Simulation summary

Formula; Space group; Method; Computed QP gap at the G0W0 level [eV]
NaNbO6SnSr; P21; G0W0 from r2SCAN; 5.53
HgC3N2H6Cl2; Fddd; G0W0 from r2SCAN; 4.72
Li5AlSi2O8; C2; G0W0 from r2SCAN; 8.42